Computed values

| Crystal | Space group | System | Theory | Remark | Result |
|---|---|---|---|---|---|
| Li8Nb2O9 | P-1 | Co on Li's site, site 2i at 0.29 0.63 0.05 | r2SCAN with HSE06 band edges | further charges may be stable | transition level above valence band (+1/0) 3.56 eV; transition level below conduction band (+1/0) 1.38 eV |
| TlAgGa2Cl8 | R-3 | - | r2SCAN+rVV10 | - | distance to the next valence band 0.00 eV |